Computed values

compound; symmetry; theory; result
cubic ordered Mg0.75Zn0.25O; Pm-3m; DFT (PBEsol); "unit-cell volume 75.58 Å³; number of atoms in the cell 8"
rhombohedral CoNi2Cu; R-3m; EAM (force field); "unit-cell volume (hexagonal axes, 12 atoms) 134.1 Å³; volume per atom 11.18 Å³"
Na4AuTeO6; C2/m; r2SCAN meta-GGA; unit cell volume (Z = 2) 302.9 Å³
tetragonal Nb3WMo4; P4/mmm; r2SCAN meta-GGA; "volume of the conventional unit cell (Z = 1) 131.6 Å³; volume per atom 16.45 Å³"